Formula & Symmetry & Method & Result \\
\hline
Al2Zr4CN & #149 & PET-OMat-S (machine-learned potential) & conventional cell volume 407.9 Å³; number of atoms in the cell 24 \\
Fe5Ni3 & Cmmm & SevenNet-0 (machine-learned potential) & volume of the unit cell 183.1 Å³; number of formula units Z 2 \\